Within r2SCAN+rVV10, Cs2PbCuCl5 (Cmc21) is found to have a Cs 5p electron count per atom (filled states) of 6.0, a cesium 5p band centre (filled states only, valence band top at zero) of -8.20 eV, a Pb 6s electron count per atom (filled states) of 1.9, a lead 6s band centre (filled states only, valence band top at zero) of -7.67 eV, a Pb 6p electron count per atom (filled states) of 1.3 and a Cu 3d electron count per atom (filled states) of 9.8.